DFT results

Formula, Space group, Theory, Result
Zr4HfN5, R-3m, SevenNet-l3i5 (machine-learned potential), unit-cell volume (hexagonal axes) 364.9 Å³; number of atoms in the cell 30
YZr2Re, Fm-3m, DFT (r2SCAN), unit-cell volume (16 atoms) 335.2 Å³
Ba2BO3Br, P321, hybrid DFT (HSE06), unit-cell volume 177.7 Å³; number of atoms in the cell 7
Bi8Se9, R-3m, r2SCAN+rVV10, "unit-cell volume (hexagonal axes, Z = 3) 1518 Å³"
zinc-blende SiC, -, SevenNet-0 (machine-learned potential), unit-cell volume 83.93 Å³; number of formula units Z 4
Y2Ir2In, Immm, DFT (r2SCAN), unit-cell volume (Z = 2) 214.8 Å³
EuPd2AuP, P4/nmm, DFT (r2SCAN), unit-cell volume (Z = 2) 189.3 Å³
La2Pt4Al3Si, P-4m2, DFT (r2SCAN), unit-cell volume (Z = 1) 191.6 Å³
Sc2GaN3, Imm2, DFT (r2SCAN), unit-cell volume (36 atoms) 418.7 Å³
Fe3Ge, Fm-3m, DFT (PBEsol), unit-cell volume (Z = 4) 181.0 Å³
Sc5Sn3, P6_3/mcm, vdW-DF-cx, unit-cell volume (Z = 2) 364.0 Å³
Sn4Si3C, P3m1, DFT-LDA, unit-cell volume 184.9 Å³; number of formula units Z 1; volume per atom 23.12 Å³
Zn13Sb2O16F4, I-4, hybrid DFT (HSE06), unit-cell volume 1603 Å³; number of formula units Z 4
HgGa2Te4, I-4, PET-MAD-S 1.6 (machine-learned potential), unit-cell volume 457.1 Å³; number of formula units Z 2
SnZnO2, P4mm, DFT-LDA, unit-cell volume 64.44 Å³; number of atoms in the cell 4; volume per atom 16.11 Å³
B2 VFe, -, vdW-DF-cx, unit-cell volume (2 atoms) 23.08 Å³; volume per atom 11.54 Å³
HfZr2Sb, I-4, DFT (r2SCAN), unit-cell volume 731.5 Å³; number of atoms in the cell 32
Fr2PdC2, P-3m1, DFT (r2SCAN), unit-cell volume (Z = 1) 154.2 Å³
RbPbRhF6, F-43m, DFT (PBEsol), unit-cell volume 527.6 Å³; number of atoms in the cell 36
CdSr2PtO5, Immm, DFT-LDA, unit-cell volume 251.4 Å³; number of formula units Z 2
In2AlP3, P3m1, DFT (PBE), unit-cell volume 146.5 Å³; number of atoms in the cell 6
WTaGeSi3, Amm2, PET-MAD-S 1.6 (machine-learned potential), unit-cell volume (Z = 2) 170.9 Å³; volume per atom 14.24 Å³
RbNaS, P-6m2, MACE-MPA-0 (machine-learned potential), unit-cell volume 91.61 Å³; number of atoms in the cell 3
LiAuCl2, P3m1, PET-OMat-S (machine-learned potential), unit-cell volume (Z = 1) 94.68 Å³
V7Mn8Ge, Pm-3m, DFT (r2SCAN), unit-cell volume (Z = 1) 214.7 Å³; volume per atom 13.42 Å³
Pd4Se, P-42_1c, PET-OMat-S (machine-learned potential), unit-cell volume (Z = 2) 161.6 Å³
Nb12AlGe2Sb, Fm-3, DFT (PBEsol), unit-cell volume (64 atoms) 1092 Å³
PbLuO2Cl, P2_1/m, DFT (r2SCAN), unit-cell volume (10 atoms) 192.7 Å³; volume per atom 19.27 Å³
MgZn5S3Te3, P31m, DFT (PBEsol), unit-cell volume 289.1 Å³; number of formula units Z 1
Ba2ErNbO6, Fm-3m, MACE-MPA-0 (machine-learned potential), unit-cell volume (Z = 4) 616.9 Å³
kesterite-type Ag2ZnGeSe4, -, r2SCAN+rVV10, unit-cell volume 390.6 Å³; number of formula units Z 2
K3Ba6Bi2SbO3, C2/m, SevenNet-l3i5 (machine-learned potential), unit-cell volume (30 atoms) 961.5 Å³